Simulation summary

crystal & symmetry & functional & result \\
\hline
FeGa(BO₃)₂ & No. 148 & r2SCAN+U & B 2p orbital occupancy per atom 1.0; B 2p-band center vs. VBM (occupied states) -4.81 eV; O 2p orbital occupancy per atom 5.0; O 2p-band center vs. VBM (occupied states) -3.17 eV \\
rubidium yttrium indium chloride (Rb₂YInCl₆) & No. 14 & r2SCAN+rVV10 & Cl 3p orbital occupancy per atom 5.6; Cl 3p-band center vs. VBM (occupied states) -2.55 eV \\